Computed values

hexagonal indium(III) selenide (P6₃mc), carriers: both by DFT-HSE06 => minimum vertical separation between the two highest valence bands near the VBM (HSE06) 0.16 eV, contrast in directionality between electrons and holes with the HSE06 hybrid functional 33.0, heavier-carrier mean m* from HSE06 0.79 m₀